DFT results

Within r2SCAN+rVV10, InPaSe3 in Cmcm is found to have an atomic volume of 30 Å³/atom. Ag14InBi in P4/mmm was studied in r2SCAN, where its CIELAB lightness equals 92, its CIE a* equals -4, its b* value equals 10 and its chroma (C*_ab) equals 11. potassium hexafluoroiridate(IV) (K2IrF6) in P-3m1 was studied in r2SCAN, where its density of states N(E) averaged over approximately E_F ± 0.2 eV equals 0.801 states/eV per atom, its spin polarisation in the vicinity of the Fermi level equals -99.97 % and its maximum local spin moment equals 0.710 μ_B. Within BEEF-vdW, MgPt2Al in P4/mmm is found to have a lowest optical phonon frequency at Γ (imaginary shown as negative) of 74.52 1/cm. NiInTiS3 in P21/m was studied in r2SCAN, where its B/G equals 1.52, its speed of sound (longitudinal) equals 3.88 km s⁻¹, its transverse sound velocity equals 2.30 km s⁻¹, its mean sound speed equals 2.54 km s⁻¹, its Debye temperature T_D equals 281 K and its minimum lattice thermal conductivity equals 0.65 W/m-K. YNi3Ga2 in P6/mmm was studied in r2SCAN, where its √⟨u²⟩ per Cartesian component for Y at 298 K equals 0.097 angstrom, its √⟨u²⟩ per Cartesian component for Ni at 298 K equals 0.078 angstrom and its √⟨u²⟩ per Cartesian component for Ga at 298 K equals 0.081 angstrom. CaZnSi2N4 in I-4 was studied in HSE12s, where its calculated smallest valence-to-conduction band gap at the same k-point equals 4.687 eV. La2O3 (01-11) (P-3m1)/MoTe2 (0001) (P63/mmc), lattice match 2 was studied in r2SCAN+rVV10 with HSE06 band edges, where its VBO (film − the substrate) equals -1.02 eV and its CBO (film − the substrate) equals 3.05 eV.